yttrium iodide (Y<sub>2</sub>I<sub>3</sub>) (C2/m, No. 12) by r2SCAN+rVV10 -> cell volume 774.4 Å³, number of atoms in the cell 20